Calculated properties

Fe (Fm$\bar{3}$m) (+1.5% uniaxial strain along [111], other dimensions held) was studied in PBEsol+DMFT, where its largest persistent d-electron local moment in the paramagnet equals 0.646 μB, its instantaneous d-shell moment (maximum over sites) equals 1.932 μB and its quasiparticle mass enhancement factor m*/m$_{b}$ equals 1.942. Within PBEsol+DMFT, Tl$_{3}$NbSe$_{4}$ (I$\bar{4}$3m) is found to have a largest persistent d-electron local moment in the paramagnet of 0.000 μB and an instantaneous d-shell moment (maximum over sites) of 1.677 μB. Fe$_{3}$CoSn$_{8}$ (P422) was studied in PBEsol+DMFT (remark: not the ground state), where its largest persistent d-electron local moment in the paramagnet equals 1.576 μB, its instantaneous d-shell moment (maximum over sites) equals 2.193 μB and its quasiparticle mass enhancement factor m*/m$_{b}$ equals 3.503. Within PBEsol+DMFT, Ni$_{5}$Cu$_{2}$ (Immm) is found to have a largest persistent d-electron local moment in the paramagnet of 0.320 μB, an instantaneous d-shell moment (maximum over sites) of 1.025 μB and a quasiparticle mass enhancement factor m*/m$_{b}$ of 2.247. Within PBEsol+DMFT, iron replacing cobalt ($\mathrm{Fe_{Co}}$) (next to 6 Al, 2 Co and 4 Ta) in Ta$_{2}$Co$_{3}$Al$_{3}$ (P$\bar{4}$m2) (1 in 12) is found to have a largest persistent d-electron local moment in the paramagnet of 1.475 μB and an instantaneous d-shell moment (maximum over sites) of 2.181 μB. Sr$_{2}$VSe$_{4}$ (I4/mmm) was studied in PBEsol+DMFT, where its largest persistent d-electron local moment in the paramagnet equals 1.090 μB, its instantaneous d-shell moment (maximum over sites) equals 2.037 μB and its quasiparticle mass enhancement factor m*/m$_{b}$ equals 2.051. Within PBEsol+DMFT, MoOBr2I2 (C2/m) (+1.5% biaxial strain in the (001) plane) is found to have a largest persistent d-electron local moment in the paramagnet of 0.156 μB, an instantaneous d-shell moment (maximum over sites) of 1.726 μB and a quasiparticle mass enhancement factor m*/m$_{b}$ of 1.089. Within PBEsol+DMFT, CrCo$_{5}$ (Amm2) is found to have a largest persistent d-electron local moment in the paramagnet of 0.439 μB, an instantaneous d-shell moment (maximum over sites) of 2.046 μB and a quasiparticle mass enhancement factor m*/m$_{b}$ of 1.676. A (10-10) film of TiPdIn (about 8 Å thick) was studied in PBEsol+DMFT, where its largest persistent d-electron local moment in the paramagnet equals 0.486 μB, its instantaneous d-shell moment (maximum over sites) equals 1.725 μB and its quasiparticle mass enhancement factor m*/m$_{b}$ equals 1.325. Within PBEsol+DMFT, LaNi2GeN (Cmcm) is found to have a largest persistent d-electron local moment in the paramagnet of 0.081 μB, an instantaneous d-shell moment (maximum over sites) of 1.057 μB and a quasiparticle mass enhancement factor m*/m$_{b}$ of 1.330. Ni$_{7}$Sn (Fm$\bar{3}$m) was studied in PBEsol+DMFT, where its largest persistent d-electron local moment in the paramagnet equals 0.299 μB, its instantaneous d-shell moment (maximum over sites) equals 1.050 μB and its quasiparticle mass enhancement factor m*/m$_{b}$ equals 2.033. RbCoO$_{6}$Br (P312) (on the lattice of RbCoO6I) was studied in PBEsol+DMFT, where its largest persistent d-electron local moment in the paramagnet equals 0.969 μB and its instantaneous d-shell moment (maximum over sites) equals 1.569 μB.